Within r2SCAN+U, rhombohedral Ba2Be2UO6 (space group #166) is found to have an other spins edge below the valence band top of 2.69 eV and an other spins edge above the conduction band bottom of 0.30 eV.

Within r2SCAN+U, triclinic V12O29 (space group #2) is found to have an other spins edge below the valence band top of 1.68 eV and an other spins edge above the conduction band bottom of 0.03 eV.

K2CuPt2O6 (space group C2/m) was studied in r2SCAN+U, where its other spins edge below the valence band top equals 0.23 eV and its other spins edge above the conduction band bottom equals 0.41 eV.

Within r2SCAN, Mg3Al7Si4O22 (space group Amm2) is found to have an other spins edge below the valence band top of 0.60 eV and an other spins edge above the conduction band bottom of 3.20 eV.

Within r2SCAN+rVV10, cubic Fr2AgCmCl6 (space group #225) is found to have an other spins edge below the valence band top of 0.25 eV and an other spins edge above the conduction band bottom of 0.57 eV.

triclinic C24H20Mn3N10O10 (space group #2) was studied in r2SCAN+rVV10, where its other spins edge below the valence band top equals 0.12 eV and its other spins edge above the conduction band bottom equals 0.02 eV.

K3Cr(O2)4 (space group I-42m) was studied in r2SCAN, where its other spins edge below the valence band top equals 0.01 eV and its other spins edge above the conduction band bottom equals 0.04 eV.